Calculated properties

[r²SCAN] Al3ZnZr3 (C2/m, No. 12): Im ε_inter at ħω = 3 eV = 15, Im ε_inter at ħω = 5 eV = 11
[r²SCAN] pseudocubic P4Si3 (P-43m, No. 215): ΔHf = -0.14 eV per atom
[r²SCAN] AgMg6Sn5 (Cmmm, No. 65): average atomic basin volume of magnesium from Bader analysis = 7.7 Å^3, average atomic basin volume of silver from Bader analysis = 32.0 Å^3, average atomic basin volume of tin from Bader analysis = 39.2 Å^3
[r2SCAN+rVV10] Co5PdTe12 (C2/m): plasma frequency ωp = 3.42 eV, √⟨v_F²⟩ = 5.02 ×10⁵ m/s, bulk resistivity × electron mean free path = 22.1 ×10⁻¹⁶ Ω m², lowest Drude plasma frequency = 1.67 eV, highest plasma frequency ωp in any direction = 4.02 eV, best-axis ρλ = 16.0 ×10⁻¹⁶ Ω m²